Calculated properties

Al2ZnSnN4 (Pm, monoclinic) was studied in DFT-PBEsol, where its cell volume equals 95.35 Å³, its number of formula units Z equals 1 and its volume per atom equals 11.92 Å³. Within revPBE, NiWO4 (P2/c, monoclinic) is found to have a cell volume (Z = 2) of 133.9 Å³. ScHf2Ti3CuTe2 (Amm2, orthorhombic) was studied in r2SCAN+rVV10, where its cell volume equals 342.2 Å³ and its number of atoms in the cell equals 18. AgSnGaF6 (P3) was studied in r2SCAN+rVV10, where its cell volume (Z = 1) equals 117.7 Å³. Within r2SCAN+rVV10, NbVTe2Cl6O2F8 (Pm, monoclinic) is found to have a cell volume of 363.2 Å³, a number of atoms in the cell of 20 and a volume per atom of 18.16 Å³. Within SevenNet-0 (machine-learned potential), Ti3Zn2Al (P4/mmm, tetragonal) is found to have a cell volume (6 atoms) of 93.25 Å³. ZrSe2I2 (C2/m, monoclinic) was studied in HSE06+D3(BJ), where its cell volume (Z = 4) equals 604.8 Å³ and its volume per atom equals 30.24 Å³. Within DFT-r2SCAN, LaAuGa6 (P4/mmm, tetragonal) is found to have a cell volume of 157.5 Å³ and a number of formula units Z of 1. GaAl3N2Sb2 (Cmm2) was studied in DFT-HSE06, where its cell volume equals 301.2 Å³ and its number of formula units Z equals 2. Within DFT-r2SCAN, Mn3CoSi (P213, cubic) (remark: doubtful) is found to have a cell volume (Z = 4) of 260.0 Å³. Li5Mo7Si4N18 (P3m1) was studied in DFT-r2SCAN, where its cell volume (Z = 1) equals 337.6 Å³. Rb2Pu2ZrS6 (C2/m, monoclinic) was studied in r2SCAN+rVV10, where its cell volume (22 atoms) equals 637.6 Å³. Within DFT-r2SCAN, Si3Ge2C3 (C2, monoclinic) is found to have a cell volume of 211.5 Å³ and a number of formula units Z of 2. Au5In (P-6m2, hexagonal) was studied in DFT-PBEsol, where its cell volume (6 atoms) equals 106.8 Å³. Within DFT-PBEsol, Ta2Nb3Mn (R-3m, rhombohedral) is found to have a cell volume (hexagonal axes, 18 atoms) of 303.1 Å³. Within DFT-HSE06, Pt3S8 (R-3, rhombohedral) is found to have a cell volume (hexagonal axes) of 596.3 Å³ and a number of formula units Z of 3. CdHgTe2 (P3m1, trigonal) was studied in PET-OMat-S (machine-learned potential), where its cell volume (4 atoms) equals 146.8 Å³. Within DFT-r2SCAN, Y2FeCo2 (Immm) is found to have a cell volume (10 atoms) of 180.9 Å³. ThPtGe (I41md, tetragonal) was studied in DFT-r2SCAN, where its cell volume (12 atoms) equals 265.2 Å³. Within SevenNet-0+D3(BJ) (machine-learned potential), Y2Se3 (C2/c) is found to have a cell volume (20 atoms) of 556.3 Å³ and a volume per atom of 27.81 Å³. Within LAK, Hf4PbGeAs6 (I-42m) is found to have a cell volume (Z = 2) of 489.4 Å³. Within DFT-PBE, Cr2Ru2C (P-3m1, trigonal) is found to have a cell volume (Z = 1) of 56.80 Å³ and a volume per atom of 11.36 Å³. Within DFT-r2SCAN, M'-type YbTaO4 is found to have a cell volume of 142.0 Å³ and a number of atoms in the cell of 12. Tb4Zn5Ge6 (Cmc21, orthorhombic) was studied in DFT-r2SCAN, where its cell volume equals 1220 Å³ and its number of atoms in the cell equals 60.